SSbSe2Zn in P-1 by r2SCAN+D3(BJ) -> lowest optical phonon at the zone centre (negative if imaginary) 43.52 cm⁻¹
KO6SV in P2_12_12_1 by DFT (r2SCAN) -> largest shear thickness coupling k2 0.5 %, largest clamped film e31f 0.09 C/m², largest harvesting figure 0.11 GPa
GaMoTi3 in C2/m by DFT (r2SCAN) -> plasma frequency 1.81 eV, rms Fermi velocity 1.66 ×10⁵ m/s, resistivity times mean free path 26.8 ×10⁻¹⁶ Ω m², lowest plasma frequency 1.52 eV, highest plasma frequency 2.11 eV, resistivity times mean free path along best axis 19.8 ×10⁻¹⁶ Ω m²
BaGa2Mg2N4 in Cm by DFT (r2SCAN) -> mean Bader basin volume (Ba) 21.8 Å³, mean Bader basin volume (Mg) 5.3 Å³, mean Bader basin volume (Ga) 10.1 Å³, mean Bader basin volume (N) 16.9 Å³
P6_3/mmc Al5C3N (0001) covered by Imma nickel ferrite (011) [spinel (111)] by r2SCAN+rVV10 -> work of separation 1.95 J/m², shortest distance across 1.81 Å, interface dipole 1.85 eV
face-centered cubic Ar by HSE06+D3 (remark: doubtful: two programs disagree under rVV10) -> volume 43 Å³/atom
6R-TaS2 in R3m by r2SCAN+rVV10 -> net spin moment (with spin-orbit coupling) 0.15 μB per formula unit
AlGeO3 in P-31m by DFT (r2SCAN) -> vibrational free energy (50 K) 85 meV/atom, vibrational free energy (100 K) 84 meV/atom, vibrational free energy (200 K) 79 meV/atom, vibrational free energy (298 K) 68 meV/atom, vibrational free energy (600 K) 3 meV/atom, vibrational free energy (1000 K) -137 meV/atom